Calculations on tetragonal Zr2TiAuN (#123) with r2SCAN yield an Im ε_inter at ħω = 3 eV of 11 and an Im ε_inter at ħω = 5 eV of 6.9.
With r2SCAN, we obtain for the orthorhombic Bi2FeSbO8(010) surface (#65) (top layer 2 O, then Bi2FeSbO4) a Fe magnetic moment (topmost sites, within atomic spheres) of 3.01 μ_B.